Simulation summary

At the r²SCAN level, TiAuZn (P63/mmc) shows a phonon-limited resistivity at 300 K of 33.2 μΩ cm. At the r²SCAN level, IrMg$_3$ (P6$_3$cm, #185) shows a phonon-limited resistivity at 300 K of 13.0 μΩ cm.